DFT results

Calculations on In2GaF8 in C2/m with DFT-r2SCAN yield a D(E_F) of 0.093 per eV per atom.
Calculations on BaLa₄Ti₄O₁₅ in No. 158 with DFT-r2SCAN yield an electronic dielectric constant of 5.31, a min ω_opt(Γ) of 43 cm^-1, a max. Gamma-point phonon frequency (incl. LO/TO splitting) of 790 cm^-1 and an average frequency ω_avg of the polar lattice vibrations of 95 cm^-1.
With DFT-r2SCAN, we obtain for Ce₂NpO₆ in No. 164 a size of the spin moment per neptunium atom with spin-orbit interaction included of 2.46 μ_B and a total spin moment (SOC included) of 2.84 μB per formula unit.
With r2SCAN+DMFT at 600 K with a fixed double counting, paramagnetic, we obtain for Sr2Ru3O8 in C2/m (double counting: fixed, kelvin: 600) a DMFT gap in the paramagnetic phase of 0.0 eV, a largest PM-state long-lived site magnetic moment along one axis calculated with DMFT of 1.13 μ_B and a maximum DMFT instantaneous local moment √⟨m_z²⟩ of 1.78 μ_B.
Calculations on TaNbVN₃ in No. 38 with PET-OMAD-S (machine-learned potential) yield a VRH shear modulus G of 205.1 GPa, an aggregate Young's modulus Y (VRH) of 503.1 GPa, a ν_VRH of 0.227, a polycrystalline longitudinal sound velocity of 7.541 km/s, a speed of sound (shear waves, polycrystal) of 4.483 km/s and a Debye temperature from elastic wave velocities of 687.1 K.
Calculations on CaFeSi in No. 129 with DFT-r2SCAN (remark: metallic, and in good metals electrons carry most of the heat) yield a B/G of 1.45, a longitudinal speed of sound of 5.83 km/s, a S-wave velocity V_S of 3.50 km/s, a mean sound speed of 3.87 km/s, a Debye temperature T_D of 430 K and a minimum phonon thermal conductivity of 0.99 W/mK.
With r2SCAN+U, we obtain for a neutral vacant fluorine site (Va(F)) in NiPtF₆ in No. 148 (F-rich) a Δμ_tot of -1 μ_B.
Calculations on the In₀.₄₃₇₅Al₀.₅₆₂₅As₀.₄₃₇₅P₀.₅₆₂₅/InP heterojunction grown on In₀.₄₃₇₅Al₀.₅₆₂₅As₀.₄₃₇₅P₀.₅₆₂₅(110) with HSE06 + spin-orbit coupling yield a ΔE_c (InP relative to In₀.₄₃₇₅Al₀.₅₆₂₅As₀.₄₃₇₅P₀.₅₆₂₅) of -0.371 eV, a ΔE_v (In₀.₄₃₇₅Al₀.₅₆₂₅As₀.₄₃₇₅P₀.₅₆₂₅ relative to InP) of -0.239 eV, a theoretical band gap E_g of In₀.₄₃₇₅Al₀.₅₆₂₅As₀.₄₃₇₅P₀.₅₆₂₅ of 2.03 eV and a theoretical band gap E_g of InP of 1.42 eV.
With Boltzmann equation in PET-OMat, on a structure that the potential relaxed and DFT didn't, we obtain for BaSr4Co2N4 in P4/ncc (temperature: 300) an average κ_L at 300 K (MLIP, BTE) of 2.25 W/mK, a highest principal lattice thermal conductivity at 300 K from the Peierls–Boltzmann equation with a machine-learned force field of 2.27 W/mK, a lattice thermal conductivity along the least conductive direction at 300 K (BTE, machine-learned potential) of 2.22 W/mK, a ratio of κ_L along the most conductive direction to that along the least conductive at 300 K (Boltzmann transport, ML interatomic potential) of 1.02, an orientation-averaged phonon thermal conductivity at 300 K excluding phonon-isotope scattering (BTE with MLIP force constants) of 2.26 W/mK and an avg. phonon linewidth/frequency (300 K, BTE, ML potential) of 3.01 %.
With DFT-r2SCAN, we obtain for Lu6Os6Ga16Si in Fm-3m a heat of formation of -0.5 eV/atom.
Calculations on ZnAlPS in R3m with DFT-r2SCAN yield a refractive index for light polarized perpendicular to the c axis of 2.515 and a refractive index for light polarized along the c axis of 2.521.
Calculations on FeTi₂Si₂ in No. 127 with DFT (LDA) yield a net magnetization of 0.1 μB/atom.